DFT results

PaReN₃ (Pnma) / DFT-r2SCAN / net magnetic moment: 0.00 μB per formula unit
Sr₅V₄O₁₅ (P-3m1) / PBE+U / net magnetic moment: 0.00 μB per formula unit
Mg₄TeSe₂S (P-4m2) / vdW-DF3-opt2 / net magnetic moment: 0.00 μB per formula unit
BiNbO4 (Pnna) / DFT-HSE06 / net magnetic moment: 0.00 μB per formula unit
La₂FeSn₂ (C2/m) / DFT-r2SCAN / net magnetic moment: 0.00 μB per formula unit
Na₂Mn₅I₁₂ (P2/m) / r2SCAN+U (remark: the magnetic order is undecided) / net magnetic moment: 0.00 μB per formula unit
CrVO4-type TiSiO₄ / DFT-HSE06 / net magnetic moment: 0.00 μB per formula unit
Ba₃Ga₂O₅Cl₂ (I2₁3) / DFT-r2SCAN / net magnetic moment: 0.00 μB per formula unit